DFT results

NiV<sub>2</sub>Te<sub>5</sub> [Cmcm] by r2SCAN+rVV10 => average volume per atom 25 Å³/atom
ordered Mg<sub>1.5</sub>Zn<sub>0.5</sub>Pt [Pnma] by r2SCAN => resistivity–mean free path product along the worst axis 21.6 ×10⁻¹⁶ Ω m²
Sc<sub>8</sub>RuIr<sub>2</sub> [C2/m] by r2SCAN => reflectance trough wavelength 420 nm, minimum reflectance of the dip 44 %
RbKCdO<sub>2</sub> [I4mm] by PBEsol => static dielectric constant 7
RbMnCmWO<sub>6</sub> [P2<sub>1</sub>] by r2SCAN+U => ΔE<sub>f</sub> -2.6 eV atom⁻¹
Sr<sub>4</sub>Pd<sub>3</sub>Ge [Pmm2] by r2SCAN => ρ<sub>calc</sub> 5.43 g/cc, decomposition energy ΔE<sub>d</sub> (compound minus competing phases) 43 meV atom⁻¹, cohesive energy (E<sub>coh</sub>) 3.54 eV atom⁻¹, density of states at the Fermi level 0.47 per eV per atom
FeIn<sub>8</sub>(PF<sub>6</sub>)<sub>7</sub>F<sub>6</sub> [P1] by r2SCAN => ΔE<sub>f</sub> -2.6 eV atom⁻¹
Pd5Au2Hg2Sb [Cmmm], (010) surface by r2SCAN => surface energy per unit area 0.6 J/m2
TbPtSn [Pnma] by r2SCAN => average volume per atom 22 Å³/atom
K<sub>3</sub>NaHf<sub>2</sub>Se<sub>6</sub> [C2/m] by HSE06 => computed energy gap 2.6 eV
NbWMo4 [C2/m] by r2SCAN => G 120 GPa, Young's modulus 312 GPa, Poisson coefficient 0.30, ρ<sub>calc</sub> 11.4 g/cc, bulk modulus under hydrostatic loading 263 GPa, universal elastic anisotropy (A<sub>U</sub>) 0.25
SrAgIn<sub>2</sub> [Cmcm] by r2SCAN => imaginary dielectric function ε<sub>2</sub> (interband only) at 3 eV 12, imaginary dielectric function ε<sub>2</sub> (interband only) at 5 eV 3.2